r2SCAN meta-GGA predicts that GeRh₅Sc₂ [Pbam, no. 55] has a Ge 4p electron count per atom (filled states) of 2.8 and a germanium 4p band centre (filled states only, Fermi level at zero) of -3.96 eV. r2SCAN meta-GGA predicts that Ga₄PdSr₂Zn₃ [P-4m2, no. 115] has a Ga 4p electron count per atom (filled states) of 2.8 and a gallium 4p band centre (filled states only, Fermi level at zero) of -2.48 eV. r2SCAN+rVV10 predicts that Ba2ScAlS5 [Cmc21] has a Ba 5p electron count per atom (filled states) of 6.0, a mean energy of the filled barium 5p states measured from the valence band edge of -11.54 eV, a Sc 3d electron count per atom (filled states) of 1.6, an Al 3p electron count per atom (filled states) of 1.7, a S 3p electron count per atom (filled states) of 5.1 and a mean energy of the filled sulfur 3p states measured from the valence band edge of -1.59 eV. r2SCAN meta-GGA predicts that Y5Ge2B8 [P4/mbm] has an Y 4d electron count per atom (filled states) of 2.0, an yttrium 4d band centre (filled states only, Fermi level at zero) of -2.85 eV, a Ge 4s electron count per atom (filled states) of 1.3, a germanium 4s band centre (filled states only, Fermi level at zero) of -8.61 eV, a Ge 4p electron count per atom (filled states) of 3.1 and a germanium 4p band centre (filled states only, Fermi level at zero) of -2.38 eV. r2SCAN meta-GGA predicts that In₃PtRh₂Y₃ [P-62m, no. 189] has an Y 4d electron count per atom (filled states) of 2.0, an yttrium 4d band centre (filled states only, Fermi level at zero) of -2.36 eV, a Rh 4d electron count per atom (filled states) of 8.5, a rhodium 4d band centre (filled states only, Fermi level at zero) of -2.23 eV, a Pt 5d electron count per atom (filled states) of 9.0 and a platinum 5d band centre (filled states only, Fermi level at zero) of -3.51 eV. r2SCAN meta-GGA gives CuLa₂NP [P2₁/m, no. 11] a La 5d electron count per atom (filled states) of 1.9, a lanthanum 5d band centre (filled states only, Fermi level at zero) of -2.66 eV, a La 4f electron count per atom (filled states) of 0.2, a lanthanum 4f band centre (filled states only, Fermi level at zero) of -2.49 eV, a Cu 3d electron count per atom (filled states) of 9.6 and a copper 3d band centre (filled states only, Fermi level at zero) of -3.72 eV. r2SCAN meta-GGA gives LaMn4P12 [Im-3] a P 3p electron count per atom (filled states) of 3.4 and a phosphorus 3p band centre (filled states only, Fermi level at zero) of -4.38 eV. r2SCAN meta-GGA gives Mg4NiRh [P4/mmm] a Ni 3d electron count per atom (filled states) of 9.1, a nickel 3d band centre (filled states only, Fermi level at zero) of -1.75 eV, a Rh 4d electron count per atom (filled states) of 9.0 and a rhodium 4d band centre (filled states only, Fermi level at zero) of -2.09 eV. r2SCAN+rVV10 predicts that AuBr₂Tl [C2/m, no. 12] has a Tl 6s electron count per atom (filled states) of 1.9, a mean energy of the filled thallium 6s states measured from the valence band edge of -4.13 eV, a Tl 6p electron count per atom (filled states) of 0.9, an Au 5d electron count per atom (filled states) of 9.7, a mean energy of the filled gold 5d states measured from the valence band edge of -2.09 eV and a Br 4p electron count per atom (filled states) of 5.3. r2SCAN+U predicts that CeCl₆CsTl₂ [P2₁/c, no. 14] has a Cs 5p electron count per atom (filled states) of 6.0, a mean energy of the filled cesium 5p states measured from the valence band edge of -8.03 eV, a Tl 6s electron count per atom (filled states) of 1.9, a mean energy of the filled thallium 6s states measured from the valence band edge of -4.36 eV, a Tl 6p electron count per atom (filled states) of 0.7 and a Ce 5d electron count per atom (filled states) of 1.5. r2SCAN meta-GGA gives Y2Fe5Ni3B2 [P6mm] a B 2p electron count per atom (filled states) of 2.8 and a boron 2p band centre (filled states only, Fermi level at zero) of -3.90 eV. r2SCAN meta-GGA gives Ga₃IrY₂ [Cm, no. 8] a Ga 4p electron count per atom (filled states) of 2.2 and a gallium 4p band centre (filled states only, Fermi level at zero) of -2.97 eV. r2SCAN meta-GGA gives LaRh2Zn4 [P42/mnm] a Zn 3d electron count per atom (filled states) of 10 and a zinc 3d band centre (filled states only, Fermi level at zero) of -7.34 eV. r2SCAN+rVV10 predicts that CsUSe2F [P21/m] has a Cs 5p electron count per atom (filled states) of 6.0, a mean energy of the filled cesium 5p states measured from the valence band edge of -8.55 eV, a U 6d electron count per atom (filled states) of 1.8, a mean energy of the filled uranium 6d states measured from the valence band edge of -3.24 eV, a U 5f electron count per atom (filled states) of 2.8 and a mean energy of the filled uranium 5f states measured from the valence band edge of -0.94 eV. r2SCAN meta-GGA gives MgSc₂Zr₃ [Cmcm, no. 63] a Sc 3d electron count per atom (filled states) of 1.8, a scandium 3d band centre (filled states only, Fermi level at zero) of -1.05 eV, a Zr 4d electron count per atom (filled states) of 3.2 and a zirconium 4d band centre (filled states only, Fermi level at zero) of -1.25 eV. r2SCAN meta-GGA predicts that RuZn₂Zr₃ [P-3m1, no. 164] has a Zr 4d electron count per atom (filled states) of 3.3, a zirconium 4d band centre (filled states only, Fermi level at zero) of -2.17 eV, a Ru 4d electron count per atom (filled states) of 7.3, a ruthenium 4d band centre (filled states only, Fermi level at zero) of -2.72 eV, a Zn 3d electron count per atom (filled states) of 9.9 and a zinc 3d band centre (filled states only, Fermi level at zero) of -7.52 eV.